Simulation summary

| Crystal | Space group | Method | Result | experiment |
|---|---|---|---|---|
| VMnFeGa | F-43m | PBEsol+DMFT | electronic heat capacity coefficient γ 30.868 mJ/(mol K²) | - |
| Sc₂ZrGaO | P4/mmm | DFT-r2SCAN | energy above hull 106 meV/atom; cohesive energy 5.40 eV/atom; states at Fermi level 0.67 per eV per atom; unenhanced Sommerfeld coefficient 7.90 mJ/(mol K²); density 5.34 g/cm³ | - |
| RhCo₃Ag₂ | P1 | PBEsol+DMFT | electronic heat capacity coefficient γ 142.20 mJ/(mol K²) | - |
| YNi4Sn | Cmmm | PBEsol+DMFT | electronic heat capacity coefficient γ 15.588 mJ/(mol K²) | - |
| La12AlSi5 | Immm | DFT-r2SCAN | energy above hull 34 meV/atom; cohesive energy 4.64 eV/atom; states at Fermi level 0.78 per eV per atom; unenhanced Sommerfeld coefficient 33.1 mJ/(mol K²); density 5.57 g/cm³ | - |
| CrB-type MoB | - | DFT-r2SCAN | superconducting gap 0.65 meV; gap spread 56 %; London penetration depth 36 nm; coherence length 130 nm; Sommerfeld coefficient with phonon enhancement 3.2 mJ/(K² mol of formula units); states of both spins at Fermi level 0.43 per eV per atom | MoB (phase not stated): Sommerfeld coefficient = 2.32 mJ/(mol K²) |
| Mg₂HfRh₃ | P4/mmm | DFT-r2SCAN | energy above hull 36 meV/atom; cohesive energy 5.12 eV/atom; states at Fermi level 0.30 per eV per atom; unenhanced Sommerfeld coefficient 4.20 mJ/(mol K²); density 9.49 g/cm³; formation energy with spin-orbit coupling -0.769 eV/atom | - |
| AuGeP | C2 | DFT-r2SCAN | isochoric heat capacity (50 K) 20.1 J/(mol K); isochoric heat capacity (100 K) 40.2 J/(mol K); isochoric heat capacity (200 K) 60.3 J/(mol K); isochoric heat capacity (298 K) 67.2 J/(mol K); isochoric heat capacity (600 K) 72.9 J/(mol K); isochoric heat capacity (1000 K) 74.1 J/(mol K) | - |